r²SCAN+rVV10 predicts that PaBaCsS4 in I4mm, No. 107 has a hole mass (in the ab plane) of 1.2 m_e and a hole mass (along c) of 0.75 m_e.
r²SCAN+rVV10 predicts that VNp2K2S6 in C2/m, No. 12 has a hole mass (along b) of 6.8 m_e, a hole mass (at 5° from a) of 8.1 m_e and a hole mass (at 5° from the normal to the ab plane) of 16 m_e.
r2SCAN meta-GGA gives RbErS2O8 in P-3, No. 147 a hole mass (in the ab plane) of 8.1 m_e and a hole mass (along c) of 17 m_e.
r2SCAN meta-GGA gives SnPbCa4 in P4/mmm, No. 123 a hole mass (in the ab plane) of 2.3 m_e and a hole mass (along c) of 5.7 m_e.